Li3InCl6 [Fmmm]
functional: r2SCAN+rVV10
conventional cell volume: 1642 Å³
number of formula units Z: 8